First-principles data

DFT-r2SCAN run on MnAlGe (space group Pnma), on the lattice of MnAlSi finished: lowest optical phonon at the zone centre (negative if imaginary) = 145.2 cm⁻¹
DFT-r2SCAN run on Mg4SnGe (space group R-3m) finished: static permittivity = 21.4
r2SCAN+D3(BJ) run on ordered WS1.25Se0.75 (space group P3m1, trigonal), at p = 1 GPa finished: lattice constant a = 3.205 Å, lattice constant c = 24.95 Å, density = 8.473 g/cm³, mean distance to the nearest neighbour = 2.443 Å, shortest distance from Se to its first shell of neighbours = 2.509 Å, longest distance from Se to its first shell of neighbours = 2.516 Å
r2SCAN+rVV10 run on La2Br2Cl3 (space group C2/m, monoclinic) finished: energy of formation = -2.51 eV/atom
DFT-r2SCAN run on BaPd(PO4)2 (space group R-3, rhombohedral) finished: isochoric specific heat at 298 K = 0.459 J/(g K)
HSE06+SOC run on Ba2BiSbS5 (space group Cmc2_1, orthorhombic) finished: undoped Seebeck coefficient (c, 300 K) = 373 μV/K, undoped Seebeck coefficient (c, 600 K) = 280 μV/K, undoped Seebeck coefficient (c, 900 K) = 254 μV/K
DFT-r2SCAN run on Y2Te4O11 (space group C2/c, monoclinic), at T = 300 K finished: lattice thermal conductivity (a) = 3.2 W/(m K), lattice thermal conductivity (b) = 2.7 W/(m K), lattice thermal conductivity (c) = 2.4 W/(m K)
r2SCAN+U run on GaV2O5 (space group P-1, triclinic) finished: nearest neighbours (V–O) = 1.75 Å, nearest neighbours (Ga–O) = 1.80 Å
r2SCAN shifted to the HSE06 gap run on GaAmTeO6 (space group P-31c, trigonal) finished: refractive index at 589 nm (across c) = 1.91, refractive index at 589 nm (along c) = 1.93
AMSET without the carriers' screening of phonons (r2SCAN's bands fitted to HSE06's, with spin-orbit coupling) run on ordered SnTe0.2S0.8 (space group Cmc2_1, orthorhombic), temperature: 600, bands: hse06, carriers: holes, doping: 19 finished: Seebeck coefficient with 10¹⁹ holes per cm³ at 600 K by AMSET = 327 μV/K, peak power factor with holes at 600 K by AMSET = 11.7 μW/(cm K²), peak power factor with holes at 600 K by AMSET along the best axis = 13.6 μW/(cm K²), ratio of the best axis's peak power factor with holes at 600 K by AMSET to the worst axis's at that doping = 1.4, peak figure of merit with holes at 600 K for an assumed lattice = 0.51
DFT-HSE06 run on ordered Cs1.5Rb0.5SeO3 (space group P-3m1, trigonal) finished: calculated band gap = 5.54 eV
DFT-r2SCAN run on Ca3Pd2Au (space group Cmmm, orthorhombic) finished: plasma frequency = 5.00 eV, rms Fermi velocity = 8.93 ×10⁵ m/s, resistivity times mean free path = 18.6 ×10⁻¹⁶ Ω m², lowest plasma frequency = 4.87 eV, highest plasma frequency = 5.21 eV, resistivity times mean free path along best axis = 16.4 ×10⁻¹⁶ Ω m²
r2SCAN+SOC run on La5YN6 (space group C2/m) (remark: The undoped crystal's own electrons and holes change the coefficient by 10 μV/K or more up to 10¹⁸ per cm³ at 300 K, up to 10²⁰ at 600 K and up to 10²⁰ at 900 K, and the second set's often at heavier doping and lower temperature too. Those values, of which some even have their sign reversed, hang on the gap, and on giving electrons and holes the same relaxation time. r2SCAN usually makes a gap too narrow. HSE06 gives these bands a gap of 0.74 eV) finished: undoped Seebeck coefficient (300 K) = -254 μV/K, undoped Seebeck coefficient (600 K) = -149 μV/K, undoped Seebeck coefficient (900 K) = -122 μV/K
DFT-HSE06 run on Ba2MgAs2 (space group Ibam, orthorhombic) finished: calculated least direct gap = 1.24 eV, calculated band gap with spin-orbit coupling = 1.24 eV
DFT-r2SCAN run on Ba2NiSi3 (space group P-62m, hexagonal) finished: interband ε2 (3 eV) = 11, interband ε2 (5 eV) = 7.9
DFT-r2SCAN run on LaNiN3 (space group Cmmm, orthorhombic) finished: quadrupole coupling size (Ni) = 7.30 MHz, highest NQR line (Ni) = 3.65 MHz